DFT results

We ran DFT-r2SCAN on a Ge–Ca defect pair (Ge_Y–Ca_Y) in C-type yttrium oxide and found that its (2+/+) double donor level above the valence band is -0.12 eV, its (+/0) donor level above the valence band is 0.26 eV and its (0/2−) transition level above the valence band is 3.21 eV. When interstitial Li in 2H-SiC (space group P63mc) is calculated with r2SCAN with HSE06 band edges, the (+/0) donor level above the valence band is 3.12 eV and the donor ionization energy (+/0) is 0.05 eV. We ran r2SCAN+rVV10 with HSE06 band edges on an Al-on-C substitution (Al_C) in monoclinic pentacene (space group #4) (Wyck. 2a, frac. coords. 0.45 0.62 0.85) and found that its (+/0) donor level above the valence band is 0.03 eV, its donor ionization energy (+/0) is 2.94 eV, its acceptor ionization energy (0/−) is 1.96 eV and its (0/−) acceptor level below the conduction band is 1.01 eV. When N on O's site in Ba2AlNbO6 (space group Fm-3m) is calculated with r2SCAN with HSE06 band edges, the (+/0) donor level above the valence band is 1.46 eV, the donor ionization energy (+/0) is 3.02 eV, the acceptor ionization energy (0/−) is 1.70 eV and the (0/−) acceptor level below the conduction band is 2.79 eV. When a H interstitial (H_i) in monoclinic B2Cu2S3Se (space group #5) is calculated with r2SCAN with HSE06 band edges, the (+/−) transition level above the valence band is 0.91 eV and the (+/−) transition level below the conduction band is 1.66 eV. When a Li-on-Zn substitution (Li_Zn) in tetragonal zinc bromide (space group #142) is calculated with r2SCAN+rVV10 with HSE06 band edges (remark: further charges may be stable), the acceptor ionization energy (0/−) is 0.82 eV and the (0/−) acceptor level below the conduction band is 3.69 eV. We ran DFT-r2SCAN on interstitial C in amorphous La2Si2O7 (mean over sites) (remark: the same calculation in HSE06 failed its lab check; a learned potential made the glass) and found that its (−/3−) transition level above the valence band is 3.45 eV, its (2−/4−) transition level above the valence band is 3.52 eV, its (2+/−) transition level above the valence band is 2.72 eV, its (−/4−) transition level above the valence band is 3.38 eV and its (2+/2−) transition level above the valence band is 2.81 eV. We ran DFT-HSE06 on a H interstitial (H_i) in triclinic Bi4P6Se18 (space group #2) and found that its (+/−) transition level above the valence band is 1.48 eV and its (+/−) transition level below the conduction band is 0.57 eV. We ran r2SCAN+rVV10 with HSE06 band edges on a Sr-on-Ag substitution (Sr_Ag) in monoclinic Ag2CdGeSe3Te (space group #8) and found that its (+/0) donor level above the valence band is 0.69 eV and its donor ionization energy (+/0) is 0.01 eV. We ran DFT-HSE06 on a vacancy on the Ti sublattice (V_Ti) in triclinic Hf3O8Ti (space group #2) (remark: further charges may be stable) and found that its (+/0) donor level above the valence band is 0.62 eV, its donor ionization energy (+/0) is 4.04 eV, its (0/4−) transition level above the valence band is 2.07 eV and its (0/4−) transition level below the conduction band is 2.60 eV. We ran r2SCAN with HSE06 band edges on a Cu-on-Nb substitution (Cu_Nb) in trigonal lithium niobate (remark: further charges may be stable) and found that its (2+/+) double donor level above the valence band is 1.33 eV, its (2+/+) double donor level below the conduction band is 3.70 eV, its (+/2−) transition level above the valence band is 1.54 eV and its (+/2−) transition level below the conduction band is 3.49 eV. We ran r2SCAN with HSE06 band edges on a Nd-on-Dy substitution (Nd_Dy) in B-type dysprosium oxide (on the 4i (0.14, 0, 0.49) site) (remark: further charges may be stable; 4f levels left out) and found that its (+/0) donor level above the valence band is 0.66 eV and its donor ionization energy (+/0) is 4.90 eV. When the O self-interstitial (O_i) in monoclinic Al4O8Si (space group #12) is calculated with r2SCAN with HSE06 band edges, the (+/0) donor level above the valence band is 1.14 eV, the donor ionization energy (+/0) is 5.50 eV, the (0/2−) transition level above the valence band is 2.45 eV and the (0/2−) transition level below the conduction band is 4.18 eV. When interstitial Li in Sr2Sn (space group Pnma) is calculated with r2SCAN with HSE06 band edges, the (+/0) donor level above the valence band is 0.58 eV and the donor ionization energy (+/0) is 0.01 eV. We ran r2SCAN with HSE06 band edges on a vacancy on the Sb sublattice (V_Sb) in klebelsbergite (H2O10SSb4) (Wyck. 4a, frac. coords. 0.1 0.41 0.16) and found that its (2−/3−) triple acceptor level above the valence band is 1.62 eV and its (2−/3−) triple acceptor level below the conduction band is 3.03 eV. We ran r2SCAN with HSE06 band edges on Zr on Sc's site in thortveitite (Sc2Si2O7) (space group C2/m) (remark: further charges may be stable) and found that its (+/0) donor level above the valence band is 5.32 eV and its donor ionization energy (+/0) is 1.07 eV.